DFT results

Calculations on PdAgAuSn$_2$ in No. 129 with DFT (r2SCAN) yield a perceptual lightness L* of 90, a CIELAB a* (+ red, − green) of -1, a CIE b* of 4 and a CIELAB chroma of 4.

Calculations on FeCoGa$_2$ in No. 123 with DFT (r2SCAN) yield a Fe 3d partial density of states at the Fermi level per eV per Fe atom of 0.70, a Co 3d partial density of states at the Fermi level per eV per Co atom of 0.35, a Ga 4s partial density of states at the Fermi level per eV per Ga atom of 0.004 and a Ga 4p partial density of states at the Fermi level per eV per Ga atom of 0.12.